Computed values

Formula; Symmetry; System; Method; Result
Ta5Pd2; I4/mmm; +1.6% biaxial strain in the (001) plane; EAM (force field); wavenumber of the lowest-lying optical phonon at the Brillouin zone centre (negative if imaginary) 60.32 1/cm
Fr2MoAgCl6; Fm-3m; -; hybrid DFT (HSE06); wavenumber of the lowest-lying optical phonon at the Brillouin zone centre (negative if imaginary) 39.06 1/cm
Zr2InN; R-3m; -; DFT-PBEsol; "wavenumber of the lowest-lying optical phonon at the Brillouin zone centre (negative if imaginary) 89.89 1/cm; ρ_ab (phonon-limited, 300 K) 26.89 uOhm cm; c-axis ρ_e-ph at 300 K 29.23 uOhm cm; λ_e-ph 0.374; mean free path of electrons at 300 K 7.691 nm"
Cd5ZnSe4Te2; P3m1; -; DFT-PBEsol; "wavenumber of the lowest-lying optical phonon at the Brillouin zone centre (negative if imaginary) 19.72 1/cm; average κ_L at 300 K 2.340 W/m-K; 300 K lattice thermal conductivity (LTC) transverse to the c axis 2.477 W/m-K; direction-averaged lattice contribution to the thermal conductivity at 300 K with every element isotopically pure 2.365 W/m-K"
K2CaPbBr6; R3; -; DFT (r2SCAN); wavenumber of the lowest-lying optical phonon at the Brillouin zone centre (negative if imaginary) 40.07 1/cm
VRu2Zn; P4/mmm; -; DFT-PBEsol; wavenumber of the lowest-lying optical phonon at the Brillouin zone centre (negative if imaginary) 38.65 1/cm
yttrium niobate; P2/c; under uniaxial strain of -2.4% in the [100] direction; DFT (r2SCAN); wavenumber of the lowest-lying optical phonon at the Brillouin zone centre (negative if imaginary) 131.7 1/cm
CaAuZn2Si; I4mm; under uniaxial strain of -2.4% in the [100] direction; DFT-PBEsol; wavenumber of the lowest-lying optical phonon at the Brillouin zone centre (negative if imaginary) 87.28 1/cm
SnSi2Ge2; Cm; -; PET-OMAD-S (machine-learned potential); wavenumber of the lowest-lying optical phonon at the Brillouin zone centre (negative if imaginary) 49.80 1/cm
RhNiAl2; P4/mmm; -; DFT-PBEsol; "wavenumber of the lowest-lying optical phonon at the Brillouin zone centre (negative if imaginary) 154.2 1/cm; ρ_ab (phonon-limited, 300 K) 9.350 uOhm cm; c-axis ρ_e-ph at 300 K 10.38 uOhm cm; λ_e-ph 0.253; mean free path of electrons at 300 K 16.74 nm"
TiAuGa; F-43m; -; PET-OMAD-S (machine-learned potential); "wavenumber of the lowest-lying optical phonon at the Brillouin zone centre (negative if imaginary) 185.9 1/cm; average κ_L at 300 K 20.41 W/m-K; direction-averaged lattice contribution to the thermal conductivity at 300 K with every element isotopically pure 20.57 W/m-K"
BaPb3S4; Cmmm; under uniaxial strain of +1.6% in the [010] direction; DFT (r2SCAN); wavenumber of the lowest-lying optical phonon at the Brillouin zone centre (negative if imaginary) -91.63 1/cm
InCdGaF6; P312; -; PET-MAD-S 1.6 (machine-learned potential); wavenumber of the lowest-lying optical phonon at the Brillouin zone centre (negative if imaginary) 50.58 1/cm
SrAl2C2; P-3m1; -; DFT-PBEsol; "wavenumber of the lowest-lying optical phonon at the Brillouin zone centre (negative if imaginary) 143.6 1/cm; average ε_∞ 10.28; average κ_L at 300 K 19.74 W/m-K; 300 K lattice thermal conductivity (LTC) transverse to the c axis 23.00 W/m-K; c-axis lattice thermal conductivity at 300 K 13.21 W/m-K; direction-averaged lattice contribution to the thermal conductivity at 300 K with every element isotopically pure 19.90 W/m-K"
CuGa3P2Te2; P-4m2; -; WC; wavenumber of the lowest-lying optical phonon at the Brillouin zone centre (negative if imaginary) 33.33 1/cm
PtPd5; P-6m2; -; PET-OMat-S (machine-learned potential); wavenumber of the lowest-lying optical phonon at the Brillouin zone centre (negative if imaginary) 29.92 1/cm
WSeCl4; P-1; -; PET-OMAD-S+D3(BJ) (machine-learned potential); wavenumber of the lowest-lying optical phonon at the Brillouin zone centre (negative if imaginary) 45.80 1/cm
LuMoO4Br; P-1; under uniaxial strain of -0.8% in the [001] direction; DFT (r2SCAN); wavenumber of the lowest-lying optical phonon at the Brillouin zone centre (negative if imaginary) 47.48 1/cm
Pd6ZnSi; I4/mmm; -; DFT-PBEsol; wavenumber of the lowest-lying optical phonon at the Brillouin zone centre (negative if imaginary) 103.5 1/cm
lanthanum copper oxysulfide; P4/nmm; -; DFT (r2SCAN); wavenumber of the lowest-lying optical phonon at the Brillouin zone centre (negative if imaginary) 62.60 1/cm
AgInAt4; I-4; +1.6% (001) biaxial strain; DFT (r2SCAN); "wavenumber of the lowest-lying optical phonon at the Brillouin zone centre (negative if imaginary) 20.50 1/cm; average ε_∞ 4.873; isotropically averaged refractive index n(λ → ∞) 2.207"
LaNiSb; F-43m; -; DFT (LDA); wavenumber of the lowest-lying optical phonon at the Brillouin zone centre (negative if imaginary) 123.6 1/cm
SrHg2Ge2; I4/mmm; keeping the SrHg2In2 lattice; DFT-PBEsol; wavenumber of the lowest-lying optical phonon at the Brillouin zone centre (negative if imaginary) -46.75 1/cm
Sr2In2O5; P4/mmm; -; hybrid DFT (HSE06); wavenumber of the lowest-lying optical phonon at the Brillouin zone centre (negative if imaginary) -85.61 1/cm